Calculations on D022 Pt3V (I4/mmm, no. 139) with vdW-DF-C09 yield a mean density of states in a window of roughly ±0.4 eV centred on EF of 0.930 states/eV per atom, a spin polarization near the Fermi level of 19.21 % and a max. atomic spin moment ms of 0.556 Bohr magnetons. Experimentally, Pt3V (phase not stated) has an ordered moment of 1 μB (for V, 1.7 K, atomically ordered).
Calculations on Ba_Cs in cubic cesium hexaiodotellurate(IV) (Fm-3m, no. 225) (in equilibrium with the phases into which the crystal would decompose) with r2SCAN+rVV10 with HSE06 band edges (remark: further charges may be stable) yield an E_form (EF at midgap) of 0.79 eV.